We ran DFT (r2SCAN) on Sc₅Mn (C2/m, #12) and found that its Néel temperature is 504 K, its mean-field ordering temperature is 684 K, its θCW is 215 K, its energy width of the spin-wave spectrum is 203 meV, its maximum magnon propagation speed is 60 km s⁻¹ and its minimum magnon velocity v_min is 33 km s⁻¹.